Computed values

* Sr2GaGeP (P21/m), electrons: r2SCAN + SOC (remark: The undoped crystal's own electrons and holes change the coefficient by 10 μV/K or more up to 10¹⁹ per cm³ at 300 K, up to 10²⁰ at 600 K and up to 10²⁰ at 900 K, and the second set's often at heavier doping and lower temperature too. Those values, of which some even have their sign reversed, hang on the gap, and on giving electrons and holes the same relaxation time. r2SCAN usually makes a gap too narrow. HSE06 gives these bands a gap of 0.39 eV) thermopower at 600 K for a doping level of 1e+18 cm⁻³ 48 μV K⁻¹, thermopower at 600 K for a doping level of 1e+19 cm⁻³ -24 μV K⁻¹, thermopower at 600 K for a doping level of 1e+20 cm⁻³ -217 μV K⁻¹, thermopower at 600 K for a doping level of 1e+21 cm⁻³ -79 μV K⁻¹
* α-SnSe (Pnma, no. 62), n-type conduction: r2SCAN + SOC (remark: The undoped crystal's own electrons and holes change the coefficient by 10 μV/K or more up to 10¹⁸ per cm³ at 900 K, and the second set's often at heavier doping and lower temperature too. Those values hang on the gap, and on giving electrons and holes the same relaxation time. r2SCAN usually makes a gap too narrow. HSE06 gives these bands a gap of 1.01 eV) thermopower at 600 K for a doping level of 1e+18 cm⁻³ -523 μV K⁻¹, thermopower at 600 K for a doping level of 1e+19 cm⁻³ -332 μV K⁻¹, thermopower at 600 K for a doping level of 1e+20 cm⁻³ -186 μV K⁻¹, thermopower at 600 K for a doping level of 1e+21 cm⁻³ -71 μV K⁻¹
* Cs3Mg2Cl7 (I4/mmm, no. 139), n-type conduction: HSE06 + SOC thermopower at 600 K for a doping level of 1e+18 cm⁻³ -481 μV K⁻¹, thermopower at 600 K for a doping level of 1e+19 cm⁻³ -286 μV K⁻¹, thermopower at 600 K for a doping level of 1e+20 cm⁻³ -115 μV K⁻¹
* MgAgAs-type ErNiSb, holes in the valence band: r2SCAN + SOC (remark: The undoped crystal's own electrons and holes change the coefficient by 10 μV/K or more up to 10¹⁹ per cm³ at 600 K and up to 10²⁰ at 900 K, and the second set's often at heavier doping and lower temperature too. Those values hang on the gap, and on giving electrons and holes the same relaxation time. In the DFT code and without spin-orbit coupling, HSE06 gives these bands a gap of 0.42 eV) thermopower at 600 K for a doping level of 1e+18 cm⁻³ 118 μV K⁻¹, thermopower at 600 K for a doping level of 1e+19 cm⁻³ 312 μV K⁻¹, thermopower at 600 K for a doping level of 1e+20 cm⁻³ 192 μV K⁻¹, thermopower at 600 K for a doping level of 1e+21 cm⁻³ 62 μV K⁻¹
* BaSrGeO4 (P212121, no. 19), n-type conduction: HSE06 + SOC thermopower at 600 K for a doping level of 1e+18 cm⁻³ -464 μV K⁻¹, thermopower at 600 K for a doping level of 1e+19 cm⁻³ -269 μV K⁻¹, thermopower at 600 K for a doping level of 1e+20 cm⁻³ -103 μV K⁻¹
* LaZnSbO (P4/nmm, no. 129), n-type conduction: r2SCAN + SOC (remark: The undoped crystal's own electrons and holes change the coefficient by 10 μV/K or more up to 10¹⁹ per cm³ at 300 K, up to 10¹⁹ at 600 K and up to 10²⁰ at 900 K, and the second set's often at heavier doping and lower temperature too. Those values hang on the gap, and on giving electrons and holes the same relaxation time. r2SCAN can close a real gap. HSE06 gives these bands a gap of 0.36 eV) thermopower at 600 K for a doping level of 1e+18 cm⁻³ -51 μV K⁻¹, thermopower at 600 K for a doping level of 1e+19 cm⁻³ -83 μV K⁻¹, thermopower at 600 K for a doping level of 1e+20 cm⁻³ -76 μV K⁻¹
* RbNdTe2 (R-3m, no. 166), holes in the valence band: r2SCAN + SOC thermopower at 600 K for a doping level of 1e+18 cm⁻³ 509 μV K⁻¹, thermopower at 600 K for a doping level of 1e+19 cm⁻³ 314 μV K⁻¹, thermopower at 600 K for a doping level of 1e+20 cm⁻³ 145 μV K⁻¹, thermopower at 600 K for a doping level of 1e+21 cm⁻³ 53 μV K⁻¹
* SrCaMgP2 (Cmc21), holes: r2SCAN + SOC thermopower at 600 K for a doping level of 1e+18 cm⁻³ 558 μV K⁻¹, thermopower at 600 K for a doping level of 1e+19 cm⁻³ 362 μV K⁻¹, thermopower at 600 K for a doping level of 1e+20 cm⁻³ 184 μV K⁻¹, thermopower at 600 K for a doping level of 1e+21 cm⁻³ 83 μV K⁻¹
* KYTe2 (R-3m, no. 166), holes in the valence band: r2SCAN + SOC thermopower at 600 K for a doping level of 1e+18 cm⁻³ 504 μV K⁻¹, thermopower at 600 K for a doping level of 1e+19 cm⁻³ 309 μV K⁻¹, thermopower at 600 K for a doping level of 1e+20 cm⁻³ 140 μV K⁻¹, thermopower at 600 K for a doping level of 1e+21 cm⁻³ 49 μV K⁻¹
* NASICON-type MgTi4(PO4)6, n-type conduction: HSE06 + SOC (remark: The electrons are so heavy that they may hop rather than move in bands, which the calculation assumes) thermopower at 600 K for a doping level of 1e+18 cm⁻³ -824 μV K⁻¹, thermopower at 600 K for a doping level of 1e+19 cm⁻³ -626 μV K⁻¹, thermopower at 600 K for a doping level of 1e+20 cm⁻³ -427 μV K⁻¹, thermopower at 600 K for a doping level of 1e+21 cm⁻³ -230 μV K⁻¹
* CuInZrSe2S (Cmcm, no. 63), n-type conduction: r2SCAN + SOC (remark: The undoped crystal's own electrons and holes change the coefficient by 10 μV/K or more up to 10¹⁹ per cm³ at 600 K and up to 10¹⁹ at 900 K, and the second set's often at heavier doping and lower temperature too. Those values hang on the gap, and on giving electrons and holes the same relaxation time. r2SCAN usually makes a gap too narrow. HSE06 gives these bands a gap of 0.79 eV) thermopower at 600 K for a doping level of 1e+18 cm⁻³ -241 μV K⁻¹, thermopower at 600 K for a doping level of 1e+19 cm⁻³ -439 μV K⁻¹, thermopower at 600 K for a doping level of 1e+20 cm⁻³ -260 μV K⁻¹, thermopower at 600 K for a doping level of 1e+21 cm⁻³ -78 μV K⁻¹
* Sc(NH3)Cl3 (P-1, no. 2), holes in the valence band: HSE06 + SOC thermopower at 600 K for a doping level of 1e+18 cm⁻³ 724 μV K⁻¹, thermopower at 600 K for a doping level of 1e+19 cm⁻³ 526 μV K⁻¹, thermopower at 600 K for a doping level of 1e+20 cm⁻³ 330 μV K⁻¹, thermopower at 600 K for a doping level of 1e+21 cm⁻³ 149 μV K⁻¹
* Ba3SrSi2O8 (P-3m1, no. 164), n-type conduction: r2SCAN + SOC thermopower at 600 K for a doping level of 1e+18 cm⁻³ -692 μV K⁻¹, thermopower at 600 K for a doping level of 1e+19 cm⁻³ -494 μV K⁻¹, thermopower at 600 K for a doping level of 1e+20 cm⁻³ -299 μV K⁻¹, thermopower at 600 K for a doping level of 1e+21 cm⁻³ -122 μV K⁻¹
* naldrettite (Pd2Sb), holes in the valence band: HSE06 + SOC thermopower at 600 K for a doping level of 1e+18 cm⁻³ -2 μV K⁻¹, thermopower at 600 K for a doping level of 1e+19 cm⁻³ -2 μV K⁻¹, thermopower at 600 K for a doping level of 1e+20 cm⁻³ -2 μV K⁻¹, thermopower at 600 K for a doping level of 1e+21 cm⁻³ 5 μV K⁻¹
* TaNiTe5 (Cmcm, no. 63), n-type conduction: r2SCAN + SOC (remark: The undoped crystal's own electrons and holes change the coefficient by 10 μV/K or more up to 10²⁰ per cm³ at 300 K, up to 10²⁰ at 600 K and up to 10²¹ at 900 K, and the second set's often at heavier doping and lower temperature too. Those values hang on the overlap, and on giving electrons and holes the same relaxation time. r2SCAN can close a real gap. HSE06 gives these bands no gap) thermopower at 600 K for a doping level of 1e+18 cm⁻³ -2 μV K⁻¹, thermopower at 600 K for a doping level of 1e+19 cm⁻³ -2 μV K⁻¹, thermopower at 600 K for a doping level of 1e+20 cm⁻³ -2 μV K⁻¹, thermopower at 600 K for a doping level of 1e+21 cm⁻³ -4 μV K⁻¹
* BeGeAs2 (I-42d, no. 122), n-type conduction: HSE06 + SOC thermopower at 600 K for a doping level of 1e+18 cm⁻³ -529 μV K⁻¹, thermopower at 600 K for a doping level of 1e+19 cm⁻³ -334 μV K⁻¹, thermopower at 600 K for a doping level of 1e+20 cm⁻³ -165 μV K⁻¹, thermopower at 600 K for a doping level of 1e+21 cm⁻³ -89 μV K⁻¹
* BaSrTi2N4 (P4mm, no. 99), holes in the valence band: HSE06 + SOC thermopower at 600 K for a doping level of 1e+18 cm⁻³ 753 μV K⁻¹, thermopower at 600 K for a doping level of 1e+19 cm⁻³ 555 μV K⁻¹, thermopower at 600 K for a doping level of 1e+20 cm⁻³ 358 μV K⁻¹, thermopower at 600 K for a doping level of 1e+21 cm⁻³ 174 μV K⁻¹
* Na2Sn(C2O4)2 (C2/c), holes: HSE06 + SOC thermopower at 600 K for a doping level of 1e+18 cm⁻³ 782 μV K⁻¹, thermopower at 600 K for a doping level of 1e+19 cm⁻³ 583 μV K⁻¹, thermopower at 600 K for a doping level of 1e+20 cm⁻³ 384 μV K⁻¹, thermopower at 600 K for a doping level of 1e+21 cm⁻³ 181 μV K⁻¹
* phenacite (Be2SiO4), n-type conduction: HSE06 + SOC thermopower at 600 K for a doping level of 1e+18 cm⁻³ -495 μV K⁻¹, thermopower at 600 K for a doping level of 1e+19 cm⁻³ -300 μV K⁻¹, thermopower at 600 K for a doping level of 1e+20 cm⁻³ -125 μV K⁻¹
* K2PdCl4 (P4/mmm, no. 123), holes in the valence band: HSE06 + SOC thermopower at 600 K for a doping level of 1e+18 cm⁻³ 811 μV K⁻¹, thermopower at 600 K for a doping level of 1e+19 cm⁻³ 613 μV K⁻¹, thermopower at 600 K for a doping level of 1e+20 cm⁻³ 414 μV K⁻¹, thermopower at 600 K for a doping level of 1e+21 cm⁻³ 213 μV K⁻¹
* RbCdBr3 (Pnma, no. 62), holes in the valence band: r2SCAN + SOC thermopower at 600 K for a doping level of 1e+18 cm⁻³ 782 μV K⁻¹, thermopower at 600 K for a doping level of 1e+19 cm⁻³ 583 μV K⁻¹, thermopower at 600 K for a doping level of 1e+20 cm⁻³ 386 μV K⁻¹, thermopower at 600 K for a doping level of 1e+21 cm⁻³ 192 μV K⁻¹
* Bi2PdO4 (P4/ncc, no. 130), holes in the valence band: r2SCAN + SOC (remark: The undoped crystal's own electrons and holes change the coefficient by 10 μV/K or more up to 10¹⁹ per cm³ at 300 K, up to 10²⁰ at 600 K and up to 10²⁰ at 900 K, and the second set's often at heavier doping and lower temperature too. Those values hang on the gap, and on giving electrons and holes the same relaxation time. r2SCAN usually makes a gap too narrow. HSE06 gives these bands a gap of 1.43 eV) thermopower at 600 K for a doping level of 1e+18 cm⁻³ 21 μV K⁻¹, thermopower at 600 K for a doping level of 1e+19 cm⁻³ 75 μV K⁻¹, thermopower at 600 K for a doping level of 1e+20 cm⁻³ 271 μV K⁻¹, thermopower at 600 K for a doping level of 1e+21 cm⁻³ 114 μV K⁻¹
* CaPtSi3 (I4mm), holes: r2SCAN + SOC (remark: The undoped crystal's own electrons and holes change the coefficient by 10 μV/K or more up to 10²¹ per cm³ at 300 K, up to 10²¹ at 600 K and up to 10²¹ at 900 K, and the second set's often at heavier doping and lower temperature too. Those values, of which some even have their sign reversed, hang on the overlap, and on giving electrons and holes the same relaxation time) thermopower at 600 K for a doping level of 1e+18 cm⁻³ -2 μV K⁻¹, thermopower at 600 K for a doping level of 1e+19 cm⁻³ -2 μV K⁻¹, thermopower at 600 K for a doping level of 1e+20 cm⁻³ -2 μV K⁻¹, thermopower at 600 K for a doping level of 1e+21 cm⁻³ -2 μV K⁻¹
* BiNbO4 (I41/a, no. 88), holes in the valence band: r2SCAN + SOC thermopower at 600 K for a doping level of 1e+18 cm⁻³ 744 μV K⁻¹, thermopower at 600 K for a doping level of 1e+19 cm⁻³ 546 μV K⁻¹, thermopower at 600 K for a doping level of 1e+20 cm⁻³ 348 μV K⁻¹, thermopower at 600 K for a doping level of 1e+21 cm⁻³ 156 μV K⁻¹